First-principles data

- CsK$_3$ZnSb$_2$ (P6$_3$/mmc, no. 194): r2SCAN+SOC valence spin splitting 0.00 meV, valence spin splitting coefficient α 0.00 eV Å, conduction spin splitting 0.00 meV, conduction spin splitting coefficient α 0.00 eV Å
- Sc$_4$InN$_3$ (P6$_3$/mmc, no. 194): GGA-PBEsol formation energy -1.71 eV/atom
- silver antimonate (111) surface (F$\bar{4}$3m, no. 216): r²SCAN (remark: may be polar) surface energy 1.20 J/m2
- C$_{17}$H$_{10}$F$_4$N$_2$ (P$\bar{1}$, no. 2): r2SCAN+rVV10 mean electron effective mass 9.60 m_e
- R-3m RbLaS2(10-14) on F-43m BeSe(110): r2SCAN+rVV10 work of separation 0.35 J/m², shortest distance across 2.05 Å, interface dipole -0.94 eV
- RhTaO4 (I41md): r²SCAN (remark: without LO-TO splitting) highest zone-center phonon frequency 837 cm-1
- YSbAs$_2$ (Pm, no. 6): r2SCAN+rVV10 mean Bader charge (Y) 1.85 e, mean Bader charge (Sb) 0.44 e, mean Bader charge (As) -1.14 e
- BiInTe$_2$ (R3m, no. 160), Te$_{In}$: HSE (remark: further charges may be stable; The perfect crystal gains by a distortion that a defect or a carrier set off in another calculation, so it is probably unstable at 0 K, and these numbers are for the undistorted form) transition level above valence band (+1/0) 0.15 eV, transition level below conduction band (+1/0) 0.00 eV